| Crystal | Symmetry | System | Functional | Remark | Result |
|---|---|---|---|---|---|
| WP4O13 | P-1 | - | r²SCAN+rVV10 | - | nearest neighbours (P–O) 1.44 Å; nearest neighbours (W–O) 1.88 Å |
| monoclinic hafnium(IV) oxide | P2_1/c | pair made of a fluorine-for-oxygen substitution and an yttrium-for-hafnium substitution | DFT-HSE06 | shallow levels aren't counted | highest stable charge 1 e; lowest stable charge -1 e |
| TiCo2NiSi4 | Pm | - | DFT-PBEsol | - | energy of formation -0.48 eV/atom |
| orthorhombic bismuth metasilicate (100) on orthorhombic molybdenum trioxide (100) | - | - | r²SCAN+rVV10 | - | work of separation 0.38 J/m²; shortest distance across 2.71 Å |